Q: What does r²SCAN+D3(BJ) give for alpha-calcium metal?
A: The volume of the conventional unit cell (4 atoms) is 169.5 Å³.

Task: estimate the PET-OMAD-S (machine-learned potential) result for post-perovskite magnesium metagermanate [No. 63].
Answer: volume of the conventional unit cell (20 atoms) 183.4 Å³

Q: What does PET-OMATPES (a learned potential that was trained on r²SCAN), at its own relaxed structure and not DFT's give for C15 LaRu2 [Fd-3m]?
A: The volume of the conventional unit cell (Z = 8) is 453.1 Å³ and the volume per atom is 18.88 Å³.

Task: estimate the Buckingham (force field) result for brookite (titanium(IV) oxide).
Answer: volume of the conventional unit cell (24 atoms) 253.7 Å³

Q: What does PW91 give for TiNb2Si6 [No. 21]?
A: The volume of the conventional unit cell (18 atoms) is 263.3 Å³.

Q: What does r²SCAN+U give for Sr3CrTi2O9 [No. 12]?
A: The volume of the conventional unit cell is 350.7 Å³ and the number of formula units Z is 2.

Q: What does MACE-MPA-0 (machine-learned potential) give for CuNi2Si [No. 123]?
A: The volume of the conventional unit cell is 44.37 Å³ and the number of atoms in the cell is 4.

Task: estimate the PBE result for Si2GeO6 [No. 21].
Answer: volume of the conventional unit cell 272.0 Å³ and number of atoms in the cell 18

Q: What does r2SCAN give for KMn2P2 [No. 164]?
A: The volume of the conventional unit cell (5 atoms) is 108.5 Å³.

Q: What does PBEsol give for Sr2Sc2O5 [C2/m]?
A: The volume of the conventional unit cell is 262.1 Å³ and the number of atoms in the cell is 18.

Q: What does MACE-MPA-0+D3(BJ) (machine-learned potential) give for InAlO3 [No. 148]?
A: The volume of the conventional unit cell (hexagonal axes, Z = 6) is 318.5 Å³.

Task: estimate the GFN1-xTB (tight binding) result for B4N3As [Pmm2] (remark: doubtful: it relaxed to a cell whose proportions differ from the given one's by over 8%).
Answer: volume of the conventional unit cell (8 atoms) 81.81 Å³

Task: estimate the r²SCAN+rVV10 result for CuMnOF2 [No. 2].
Answer: volume of the conventional unit cell (Z = 2) 117.0 Å³

Q: What does RPBE+U give for TiSiO4 [Cmmm]?
A: The volume of the conventional unit cell is 115.3 Å³, the number of formula units Z is 2 and the volume per atom is 9.606 Å³.

Task: estimate the r2SCAN result for PdAg2Ga8 [C2/m].
Answer: volume of the conventional unit cell 391.8 Å³, number of formula units Z 2 and volume per atom 17.81 Å³

Q: What does rev-vdW-DF2 give for cassiterite (tin(IV) oxide)?
A: The volume of the conventional unit cell is 74.16 Å³ and the number of formula units Z is 2.